DFT results

Calculations on PaPuS4Tl2 [P2/m] with r²SCAN+rVV10 yield a net magnetic moment μ of 0.00 Bohr magnetons per atom. With DFT-r2SCAN, we obtain for Ni2SY6 [P21/c] a net magnetic moment μ of 0.14 Bohr magnetons per atom. With DFT-r2SCAN, we obtain for CaO5SiSr2 [P4/ncc] a net magnetic moment μ of 0.00 Bohr magnetons per atom. Calculations on Nb [Im-3m] with BEEF-vdW yield a net magnetic moment μ of 0.00 Bohr magnetons per atom. Calculations on AcRh [P63/mmc] with DFT-PBEsol yield a net magnetic moment μ of 0.00 Bohr magnetons per atom. Calculations on a (100) slab of CoPd3 [I4/mmm] (5.7 Å film) with DFT-HSE06 yield a net magnetic moment μ of 0.79 Bohr magnetons per atom. With r²SCAN+U, we obtain for Ni2AlO4 [Imma] a net magnetic moment μ of 0.14 Bohr magnetons per atom. Calculations on Co4Mn2Pt3 [C2/m] (-3.6% biaxial strain in the (001) plane, other dimensions held) with DFT-PBEsol (remark: doubtful) yield a net magnetic moment μ of 0.12 Bohr magnetons per atom.